Calculated properties

- zinc monoxide (No. 186), conduction electrons: r2SCAN+SOC highest power factor normalised by the relaxation time at 300 K 1.7 ×10¹⁰ W/(m K² s), highest power factor normalised by the relaxation time at 600 K 4.8 ×10¹⁰ W/(m K² s)